Task: estimate the DFT (PBEsol) result for ordered Ba<sub>0.75</sub>Ca<sub>0.25</sub>PAs in Cm.
Answer: theoretical band gap 0.00 eV

Task: estimate the r²SCAN+rVV10 and r²SCAN result for indium monotelluride in R3m.
Answer: largest shear thickness coupling k2 0.2 %, largest clamped film e31f 0.03 C/m² and largest harvesting figure 0.01 GPa